crystal, space group, theory, calculated band gap with spin-orbit coupling [eV]
Ca2RuAuN, P4/mmm, hybrid DFT (HSE06), 0.00
Ba3La3ScTe8, R-3m, hybrid DFT (HSE06), 0.00
Zr3NiIrPdAl3, P-6, DFT (r2SCAN), 0.00